optB86b-vdW predicts that Cu1 Sb1 Te1 (space group C2/m, monoclinic) has a D_calc of 6.26 g/cm^3, an energy relative to the most stable decomposition products of 127 meV per atom and a density of states at the Fermi level of 0.16 per eV per atom. r²SCAN+rVV10 gives amorphous Nb57Pb22Ba21 oxide (remark: a learned potential made the glass) a material density of 5.511 g/cm^3, a Young modulus of 44.397 GPa, a mean number of nearest neighbours around a cation of 5.981, a mean bond distance of 2.295 Å and a formation energy E_f of -2.764 eV atom⁻¹. r²SCAN+rVV10 predicts that Bi1 Sb3 Te6 (space group R3m, rhombohedral) has a D_calc of 6.62 g/cm^3, an energy relative to the most stable decomposition products of -4 meV per atom and an E_coh of 2.74 eV atom⁻¹. optB86b-vdW predicts that Ca1 F1 S2 Sb1 (space group P4/nmm, tetragonal) has a D_calc of 4.00 g/cm^3, an energy relative to the most stable decomposition products of 10 meV per atom and a density of states at the Fermi level of 0.01 per eV per atom. r²SCAN+rVV10 predicts that ordered Mg0.5Zn0.5S (space group I-42d, tetragonal) has a D_calc of 3.06 g/cm^3, an energy relative to the most stable decomposition products of 42 meV per atom and an E_coh of 3.71 eV atom⁻¹. r2SCAN predicts that Au8 Cr1 Zr1 (space group P4/m, tetragonal) has a D_calc of 16.27 g/cm^3, an avg. NN distance rNN of 2.878 Å, a lattice constant a of 6.569 Å, a c-axis lattice parameter of 4.065 Å and an average Cr-site bond length (12 nearest neighbors) of 2.892 Å. r2SCAN gives BaCu4Ge2 (space group Cmmm) a D_calc of 6.87 g/cm^3. r2SCAN gives C3 Hf4 N3 Y2 (space group P2/c, monoclinic) (superlattice with a 2 + 2 repeat) a D_calc of 10.33 g/cm^3, an avg. NN distance rNN of 2.293 Å, a lattice constant a of 8.221 Å, a cell parameter along the b axis of 6.625 Å, a c-axis lattice parameter of 5.724 Å and a conventional-cell β of 90.16 degrees. PBEsol predicts that Fe17 Sc2 (space group R-3m, rhombohedral) has a D_calc of 7.638 g/cm^3, an avg. NN distance rNN of 2.382 Å, a lattice constant a of 8.050 Å, a c-axis lattice parameter of 12.08 Å and an average Sc-site bond length (19 nearest neighbors) of 2.967 Å. r²SCAN+rVV10 gives amorphous As35Te65 (at.%) a material density of 5.487 g/cm^3, a mean coordination number of 2.487, a mean bond distance of 2.691 Å and a formation energy E_f of 0.118 eV atom⁻¹. r2SCAN gives rock-salt YSe a D_calc of 5.84 g/cm^3, an energy relative to the most stable decomposition products of -27 meV per atom, an E_coh of 5.33 eV atom⁻¹ and a density of states at the Fermi level of 0.50 per eV per atom. r2SCAN gives Hf1 N4 Zr2 (space group Pnma, orthorhombic) a D_calc of 8.05 g/cm^3, an energy relative to the most stable decomposition products of -7 meV per atom and an E_coh of 7.11 eV atom⁻¹. r2SCAN gives La3 S4 (space group Cmmm, orthorhombic) a D_calc of 4.423 g/cm^3, an avg. NN distance rNN of 2.892 Å, a lattice constant a of 8.326 Å, a cell parameter along the b axis of 11.65 Å, a c-axis lattice parameter of 4.218 Å and an average La-site bond length (6 nearest neighbors) of 2.925 Å. Experimentally, La3 S4 (I-43d) has a density of 5.44 g/cm³ (x-ray). r²SCAN+rVV10 predicts that Cs2 Cu1 Ga1 I6 (space group Pm, monoclinic) has a D_calc of 4.57 g/cm^3 and an E_coh of 2.71 eV atom⁻¹. r²SCAN+rVV10 predicts that zircon (ZrSiO4) has a D_calc of 4.66 g/cm^3, an energy relative to the most stable decomposition products of -51 meV per atom and an E_coh of 7.18 eV atom⁻¹. Experimentally, ZrSiO4 (I41/amd) has a density of 4.7 g/cm³ (zircon, 298 K). r²SCAN+U gives Co1 O4 Sr1 Y1 (space group C2, monoclinic) a D_calc of 5.96 g/cm^3. r²SCAN+rVV10 gives KCdAs (space group P4/nmm) a D_calc of 4.65 g/cm^3, an energy relative to the most stable decomposition products of -116 meV per atom and an E_coh of 2.33 eV atom⁻¹. r2SCAN gives Ge1 Ta1 (space group Cmcm, orthorhombic) a D_calc of 12.59 g/cm^3, an E_coh of 5.97 eV atom⁻¹ and a density of states at the Fermi level of 0.55 per eV per atom. r2SCAN gives amorphous Ti50Cu50 (remark: a learned potential made the glass) a material density of 6.43 g/cm^3. r²SCAN+rVV10 predicts that Bi1 Ca1 Mg1 (space group I4/mmm, tetragonal) has a D_calc of 5.43 g/cm^3, an energy relative to the most stable decomposition products of 22 meV per atom, an E_coh of 2.92 eV atom⁻¹ and a density of states at the Fermi level of 0.19 per eV per atom. r²SCAN+rVV10 predicts that amorphous Si91Zr9 oxynitride with 39% N (remark: a learned potential made the glass) has a material density of 2.859 g/cm^3, a Young modulus of 127.654 GPa, a mean number of nearest neighbours around a cation of 4.118, a mean bond distance of 1.726 Å and a formation energy E_f of -2.190 eV atom⁻¹. r2SCAN gives Bi1 O4 Yb1 (space group P2/c, monoclinic) a D_calc of 9.73 g/cm^3. r2SCAN predicts that Co6 Fe1 Ni2 Y3 (space group R-3m, rhombohedral) has a D_calc of 7.52 g/cm^3. r²SCAN+rVV10 gives amorphous Sb28Si20Te30Se22 (remark: a learned potential made the glass) a material density of 4.76 g/cm^3.